GGA-PBEsol run on K2Ti2O5 (C2/m) finished: conventional cell volume = 277.3 Å³, number of atoms in the cell = 18
HSEsol run on BeB2S4 (Pc) finished: conventional cell volume = 385.6 Å³, number of formula units Z = 4